tetragonal AlAu5Ca in I-4m2, No. 119
functional: r2SCAN
3d-projected local density of states at the Fermi level per eV per calcium atom: 0.40
5d-projected local density of states at the Fermi level per eV per gold atom: 0.077
3p-projected local density of states at the Fermi level per eV per aluminum atom: 0.46

Sr2AmVO6 in Fm-3m
functional: r2SCAN
4d-projected local density of states at the Fermi level per eV per strontium atom: 0.017
6d-projected local density of states at the Fermi level per eV per americium atom: 0.081
5f-projected local density of states at the Fermi level per eV per americium atom: 0.94
3d-projected local density of states at the Fermi level per eV per vanadium atom: 0.73
2p-projected local density of states at the Fermi level per eV per oxygen atom: 0.061